When Ba<sub>2</sub>SnTiO<sub>6</sub> (space group P4/mmm, No. 123) is calculated with PET-OMat-S (machine-learned potential), the volume of the unit cell (10 atoms) is 139.1 Å³ and the volume per atom is 13.91 Å³. When Pd<sub>2</sub>Au<sub>4</sub>Bi<sub>3</sub> (space group C2/m, No. 12) is calculated with DFT (r2SCAN), the volume of the unit cell (18 atoms) is 371.5 Å³. We ran vdW-DF-C09 on NaBiTi<sub>2</sub>O<sub>6</sub> (space group P4/mmm, No. 123) and found that its volume of the unit cell (Z = 1) is 116.4 Å³. When Ni<sub>8</sub>SnGe (space group C2/m, No. 12) is calculated with DFT (r2SCAN), the volume of the unit cell is 254.8 Å³ and the number of formula units Z is 2. We ran SCAN+rVV10 on LaYO3 (space group R-3) and found that its volume of the unit cell (hexagonal axes, 30 atoms) is 475.2 Å³. When CsCeTa<sub>2</sub>O<sub>7</sub> (space group P4/mmm, No. 123) is calculated with DFT (r2SCAN), the volume of the unit cell (Z = 1) is 172.3 Å³. We ran hybrid DFT (HSE06) on Pt<sub>5</sub>Ni (space group P4/mmm, No. 123) (remark: doubtful) and found that its volume of the unit cell is 87.95 Å³, its number of formula units Z is 1 and its volume per atom is 14.66 Å³. When TiNb<sub>5</sub>Ga<sub>2</sub>C<sub>2</sub> (space group Amm2, No. 38) is calculated with MACE-MPA-0 (machine-learned potential), the volume of the unit cell (Z = 2) is 292.3 Å³. We ran SevenNet-l3i5 (machine-learned potential) on NiAu<sub>2</sub>Zn<sub>2</sub> (space group C2/m, No. 12) and found that its volume of the unit cell is 153.2 Å³, its number of atoms in the cell is 10 and its volume per atom is 15.32 Å³. When SiSn (space group P-4m2, No. 115) is calculated with MS2, the volume of the unit cell is 213.4 Å³ and the number of formula units Z is 4. When TaTe<sub>5</sub> (space group Cmcm, No. 63) is calculated with r²SCAN+rVV10, the volume of the unit cell (24 atoms) is 756.5 Å³. When TlLaTa2O7 (space group P4/mmm) is calculated with SevenNet-l3i5 (machine-learned potential), the volume of the unit cell (Z = 1) is 173.1 Å³. When HfAu<sub>8</sub> (space group I4/mmm, No. 139) is calculated with MACE-MPA-0 (machine-learned potential), the volume of the unit cell is 328.6 Å³ and the number of formula units Z is 2. We ran DFT (r2SCAN) on VCrFeCo<sub>3</sub> (space group P3m1, No. 156) and found that its volume of the unit cell (Z = 1) is 70.38 Å³. When K2InBr5 (space group C2) is calculated with DFT (r2SCAN), the volume of the unit cell is 644.8 Å³ and the number of formula units Z is 2. We ran DFT-PBEsol on ordered Ge<sub>0.25</sub>Si<sub>0.75</sub> (space group P-4m2, No. 115) and found that its volume of the unit cell (4 atoms) is 83.06 Å³.